Computed values

[GGA-PBEsol] AlGa₃P₂Sb₂ in Pm: bulk elastic modulus = 65 GPa
[r²SCAN] Ba₂MgZn₄Al₃ intermetallic in P4̄m2: bulk elastic modulus = 48 GPa
[r2SCAN+rVV10] Sr₅OSe₄ in I4: bulk elastic modulus = 47 GPa
[r²SCAN] potassium silver gold oxide (K₂AgAuO₂) in C2/m: bulk elastic modulus = 16 GPa
[r²SCAN] Ti₂Al intermetallic in P6₃/mmc: bulk elastic modulus = 122 GPa
[GGA-PBEsol] ScHgGaAl intermetallic in Pmmm: bulk elastic modulus = 88 GPa
[r²SCAN] Ru₅Pt₄ intermetallic in I4/mmm: bulk elastic modulus = 304 GPa
[r²SCAN] Sc2Cr4Al3C3 in C2/c: bulk elastic modulus = 139 GPa
[r²SCAN] Be₁₉SiO₂N₁₀ in P6₃/mmc: bulk elastic modulus = 198 GPa
[r²SCAN] iridium silicide (Ir₃Si) in I4/mcm: bulk elastic modulus = 321 GPa
[r²SCAN] lithium actinium phosphide (Li₃AcP₂) in P3̄m1: bulk elastic modulus = 56 GPa
[r²SCAN] Cd₃Al₂Si₃O₁₂ garnet: bulk elastic modulus = 181 GPa
[GGA-PBEsol] palladium platinum sulfide (Pd₃PtS₄) in Fmmm: bulk elastic modulus = 122 GPa
[r²SCAN] ScMgCu₄In₂ intermetallic in P4/mmm: bulk elastic modulus = 99 GPa
[r²SCAN] Y₄RhZn₃ intermetallic in P4/mmm: bulk elastic modulus = 75 GPa
[EAM (force field)] Ni3Pd in I4/mmm: bulk elastic modulus = 157 GPa
[r²SCAN] manganese palladium germanide (MnPd₃Ge₂) in Pnma: bulk elastic modulus = 141 GPa
[r²SCAN] WFe4Ru in F-43m: bulk elastic modulus = 211 GPa
[r2SCAN+U] barium copper oxide (Ba₂Cu₂O₅) in Pna2₁: bulk elastic modulus = 43 GPa
[r2SCAN+U] manganese vanadium oxide (Mn₅V₄O₁₂) in C2/c: bulk elastic modulus = 168 GPa
[HSE] GdPdBi in F-43m: bulk elastic modulus = 84 GPa
[r2SCAN+rVV10] C₁₃H₁₁ClCuN₃ in Cmc2₁: bulk elastic modulus = 15 GPa
[r²SCAN] yttrium nickel arsenide (Y₂Ni₁₂As₇) in P6̄: bulk elastic modulus = 159 GPa
[HSE] Ba3BeN2O in P4/mmm: bulk elastic modulus = 68 GPa
[SevenNet-l3i5 (machine-learned potential)] Mo₂AlCo₅ intermetallic in Amm2: bulk elastic modulus = 218 GPa
[r2SCAN+rVV10] C9H4Cl6O4 in P21: bulk elastic modulus = 12 GPa
[r²SCAN] BaC7 in Cmmm: bulk elastic modulus = 140 GPa
[PET-OMat-S (machine-learned potential)] BaSrRhPb intermetallic in R3m: bulk elastic modulus = 23 GPa
[AM05+U] Zn₄SSe₂Te in I4̄2m: bulk elastic modulus = 61 GPa
[r²SCAN] lanthanum yttrium cobalt silicide (LaYCo₂Si₄) in Amm2: bulk elastic modulus = 119 GPa
[MACE-MPA-0 (machine-learned potential)] TaVSn intermetallic in Imma: bulk elastic modulus = 178 GPa
[r²SCAN] LaRhGa intermetallic in Pnma: bulk elastic modulus = 89 GPa